Simulation summary

Within GGA-PBEsol, VCuI2F (P2/m) (remark: another spin order may be lower) is found to have a net magnetic moment of 2.97 μB/formula unit. SRO (I4/mcm, #140) was studied in HSE12s, where its total magnetization per formula unit equals 2.0 μB. brannerite-type zinc metavanadate (C2/m, #12) was studied in r²SCAN+U, where its total magnetic moment per formula unit equals 0.00 μB. MnCo$_4$Ge$_6$ (I-42m, #121) was studied in r²SCAN (remark: the magnetic order is undecided), where its net magnetic moment equals 4.98 μB per formula unit. Within r²SCAN+rVV10, Ba$_{16}$ZrSn$_7$S$_{32}$ (P1, #1) is found to have a net magnetic moment of 0.00 μB per formula unit. Within r²SCAN, Th$_4$Si$_3$Te$_2$ (P-3m1, #164) is found to have a magnetic moment of 0.00 μB per formula unit. KInOF$_2$ (P4/mmm, #123) was studied in r²SCAN, where its net moment equals 0.00 μB/formula unit. Within HSEsol, Mg7Ga16SnTe16Se16 (C2) is found to have a magnetic moment of 0.00 μB per formula unit. B2 zirconium cobalt was studied in LDA, where its total spin moment equals 0.00 μB/formula unit. Within r²SCAN+U, grattarolaite (Fe$_3$O$_3$(PO$_4$)) is found to have a net magnetic moment of 0.00 μB per formula unit. La$_2$GaP (Cmcm, #63) was studied in r²SCAN, where its total magnetic moment equals 0.00 μB/formula unit. NiPd$_2$Tl (P4/mmm, #123) was studied in r²SCAN (remark: another spin order may be lower), where its net magnetic moment equals 0.74 μB/formula unit. Within r²SCAN, Ti$_4$C$_3$Te (P6$_3$/mmc, #194) is found to have a magnetic moment per formula unit of 0.00 μB. CuZnTi2O6 (Pc) was studied in r²SCAN+U (remark: the magnetic order is undecided), where its total spin moment per formula unit equals 1.0 μB. GdAg4Cu4In3Ga4Se16 (P-4) was studied in r²SCAN+rVV10 (remark: the magnetic order is undecided), where its magnetic moment equals 7.00 μB per formula unit. Within GGA-PBEsol, Co$_2$PtPd$_5$ (P4/mmm, #123) (remark: another spin order may be lower) is found to have a net moment per formula unit of 5.95 μB. Within HISS, HfFe$_2$Pd$_9$ (P-3m1, #164) (remark: not the ground state) is found to have a magnetic moment per formula unit of 8.73 μB. Within r²SCAN+D4, C$_8$H$_8$S$_3$ (P1, #1) is found to have a magnetic moment per formula unit of 0.00 μB. Within AM05, cubic Sr2VReS6 (Fm-3m) is found to have a net magnetic moment of 0.19 μB per formula unit. Within r²SCAN, Ca$_2$AuIn (Fm-3m, #225) is found to have a total spin moment of 0.00 μB per formula unit. Within GGA-PBE, Sc$_3$Ni$_4$Ge$_4$ (Immm, #71) is found to have a net magnetic moment of 0.00 μB/formula unit. Ni3(BO3)2 (Pnnm) was studied in BLYP (remark: in its own antiferromagnetic order), where its total spin moment equals 0.00 μB per formula unit. hexagonal CeCo3B2 (P6/mmm) was studied in BEEF-vdW, where its magnetic moment equals 0.00 μB/formula unit. Within HSE, Zn3WN4 (Pmm2) is found to have a net magnetic moment of 0.00 μB per formula unit. manganese diboride (P6/mmm, #191) was studied in LDA, where its net magnetic moment equals 0.00 μB per formula unit. Li$_5$SnP$_3$ (C2/c, #15) was studied in r²SCAN, where its magnetic moment equals 0.00 μB/formula unit. Mn$_3$Fe (Immm, #71) was studied in r²SCAN, where its magnetic moment equals 0.00 μB per formula unit. FeCoSi$_4$ (Cmce, #64) was studied in GGA-PBE, where its total magnetic moment per formula unit equals 0.01 μB. Sc2CoSn6 (Cmmm) was studied in r²SCAN, where its magnetic moment per formula unit equals 0.00 μB. GdPdZn (P-62m, #189) was studied in r²SCAN+rVV10 (remark: the magnetic order is undecided), where its total magnetic moment equals 0.00 μB per formula unit. CaTiGe$_3$O$_9$ (P-6c2, #188) was studied in r²SCAN+rVV10, where its total magnetization per formula unit equals 0.00 μB. Zr$_3$Te$_2$ (I4/mmm, #139) was studied in r²SCAN, where its net magnetic moment equals 0.00 μB/formula unit.